First-principles data

When ordered Cd0.75Zn0.25Te [R3m] is calculated with PET-MAD-S 1.6+D3(BJ) (machine-learned potential), the cell volume V (hexagonal axes) is 787.6 Å³ and the number of atoms in the cell is 24. We ran PBEsol on Ni4CuIn5 [P3m1] and found that its cell volume V is 165.0 Å³ and its number of atoms in the cell is 10. When LaAu [Cmcm] is calculated with revPBE, the cell volume V (Z = 4) is 227.0 Å³ and the volume per atom is 28.37 Å³. When Hg5SeTe4 [Imm2] is calculated with PET-OMat-S (machine-learned potential), the cell volume V is 713.4 Å³ and the number of formula units Z is 2. When Sr2BiScO6 [P21/c] is calculated with r2SCAN, the cell volume V is 276.2 Å³ and the number of formula units Z is 2. When Ru3Pt [Imm2] is calculated with r2SCAN, the cell volume V is 111.8 Å³ and the number of formula units Z is 2. When IrCu [P4mm] is calculated with r²SCAN+SOC, the cell volume V (Z = 3) is 78.12 Å³. We ran PET-OMat-S (machine-learned potential) on Na2Al2Se3S [P1] and found that its cell volume V is 207.2 Å³, its number of atoms in the cell is 8 and its volume per atom is 25.89 Å³.